Compound, Symmetry, Functional, Result
Ag2SnTe3, Cmc21, DFT (PBEsol), volume of the unit cell 778.2 Å³; number of formula units Z 4
PdHF6, C2/m, rev-vdW-DF2, unit cell volume 196.7 Å³; number of atoms in the cell 16
PuNiC2, Amm2, rVV10, unit cell volume (Z = 2) 103.3 Å³
Ni2Rh3O8, R-3m, r2SCAN+U, "unit cell volume (hexagonal axes, 39 atoms) 453.2 Å³"
LiCoPdF6, P42nm, DFT (r2SCAN), unit-cell volume 208.3 Å³; number of formula units Z 2
Fe3PtNi12, P4/mmm, r2SCAN+rVV10, cell volume 175.8 Å³; number of atoms in the cell 16
MgCd2Be2Te5, I-4m2, vdW-DF3-opt2, volume of the conventional unit cell 586.1 Å³; number of formula units Z 2
InGaN2, P-6m2, DFT (PBE), volume of the conventional unit cell 54.47 Å³; number of atoms in the cell 4
Mn5Pb, Cmmm, DFT (PBEsol), volume of the conventional unit cell 152.4 Å³; number of formula units Z 2; volume per atom 12.70 Å³
RbLuS2, P63/mmc, DFT (r2SCAN), unit cell volume (Z = 2) 208.8 Å³; volume per atom 26.10 Å³
SrPb(CO3)2, R3m, DFT (PBEsol), cell volume V (hexagonal axes) 385.5 Å³; number of formula units Z 3
Ag4Br3I, I-42m, DFT (r2SCAN), cell volume 506.7 Å³; number of formula units Z 2; volume per atom 31.67 Å³
CrB-type ScSi, -, DFT (r2SCAN), conventional cell volume (8 atoms) 144.7 Å³; volume per atom 18.08 Å³
In2GaAlO4, P-3m1, MACE-MPA-0 (machine-learned potential), conventional cell volume 103.8 Å³; number of formula units Z 1
TiV2Mo2, Cmcm, DFT (r2SCAN), volume of the unit cell (Z = 4) 294.6 Å³; volume per atom 14.73 Å³
BaSr, Pm-3m, revPBE, conventional cell volume 111.9 Å³; number of atoms in the cell 2